{"formula": "SrBiZnVO6", "sg": "Pnma", "xc": "DFT (r2SCAN)", "density [g/cm^3]": 5.64, "formation energy with respect to competing phases [meV per atom]": 38, "cohesive energy [eV per atom]": 5.04}
{"formula": "ZnGa2SiS6", "sg": "C2", "xc": "r2SCAN+rVV10", "density [g/cm^3]": 3.39, "formation energy with respect to competing phases [meV per atom]": 20, "cohesive energy [eV per atom]": 3.93}
{"formula": "Ag2HfO3", "sg": "C2/m", "xc": "DFT (r2SCAN)", "density [g/cm^3]": 8.16, "formation energy with respect to competing phases [meV per atom]": 44, "cohesive energy [eV per atom]": 5.37}
{"formula": "Mn7AuN2", "sg": "P4/mmm", "xc": "DFT (r2SCAN)", "density [g/cm^3]": 7.91, "formation energy with respect to competing phases [meV per atom]": -8, "cohesive energy [eV per atom]": 3.97, "density of states at the Fermi level [per eV per atom]": 0.28}
{"formula": "a-(Nb2O5)0.297(TiO2)0.551(Ta2O5)0.152", "xc": "r2SCAN+rVV10", "remark": "a learned potential made the glass", "density [g/cm^3]": 5.032, "modulus of elasticity [GPa]": 99.026, "mean cation coordination number": 5.640, "mean bond length ⟨d⟩ [angstrom]": 1.955, "formation energy E_f [eV per atom]": -3.042}
{"formula": "HfMoRu", "sg": "P-3m1", "xc": "DFT (r2SCAN)", "density [g/cm^3]": 12.67, "formation energy with respect to competing phases [meV per atom]": 247, "cohesive energy [eV per atom]": 6.43, "density of states at the Fermi level [per eV per atom]": 0.34}
{"formula": "Zn24S23", "sg": "Pm", "case": "no spin", "xc": "DFT (r2SCAN)", "density [g/cm^3]": 4.17, "cohesive energy [eV per atom]": 3.13}
{"formula": "ScVWO7", "sg": "P21/c", "xc": "r2SCAN+rVV10", "density [g/cm^3]": 5.23, "formation energy with respect to competing phases [meV per atom]": 34, "cohesive energy [eV per atom]": 6.56}
{"formula": "In2TeSe4", "sg": "I4/m", "xc": "r2SCAN+rVV10", "density [g/cm^3]": 5.59, "formation energy with respect to competing phases [meV per atom]": -4, "cohesive energy [eV per atom]": 3.13}
{"formula": "Li2Zn2GeO5", "sg": "Pnma", "case": "no spin", "xc": "DFT (r2SCAN)", "density [g/cm^3]": 4.41, "cohesive energy [eV per atom]": 4.29}
{"formula": "AlIr2O6", "sg": "P21/c", "xc": "DFT (r2SCAN)", "density [g/cm^3]": 9.32, "formation energy with respect to competing phases [meV per atom]": 11, "cohesive energy [eV per atom]": 5.44, "density of states at the Fermi level [per eV per atom]": 0.33}
{"formula": "LiYbAg2P2", "sg": "P-3m1", "xc": "DFT (r2SCAN)", "density [g/cm^3]": 7.263, "nearest-neighbor distance averaged over all atoms [angstrom]": 2.619, "unit-cell parameter a [angstrom]": 4.227, "lattice parameter c [angstrom]": 6.763, "mean bond length between the Ag site and its 7 nearest neighbours [angstrom]": 2.648}
{"formula": "CaAl2C2", "sg": "Pnma", "xc": "DFT (r2SCAN)", "density [g/cm^3]": 3.11, "formation energy with respect to competing phases [meV per atom]": 90, "cohesive energy [eV per atom]": 5.16}
{"formula": "Co2TeO6", "sg": "P42/mnm", "xc": "r2SCAN+U", "density [g/cm^3]": 6.57, "formation energy E_f calculated with spin–orbit coupling (SOC) [eV per atom]": -1.170}
{"formula": "Bi2CoGaO6", "sg": "P21/c", "case": "no spin", "xc": "r2SCAN+U+rVV10", "density [g/cm^3]": 9.57}
{"formula": "TaTe2 (tantalum(IV) telluride)", "sg": "Fmm2", "xc": "r2SCAN+rVV10", "remark": "elastically unstable", "density [g/cm^3]": 8.62, "measured": "TaTe2 (phase not stated): density 9.4 g/cm³ (monoclinic)"}